First-principles data

| Compound | Space group | Method | Incompressibility [GPa] |
|---|---|---|---|
| BaCa4Cu2N4 | P4/ncc, no. 130 | DFT (r2SCAN) | 70 |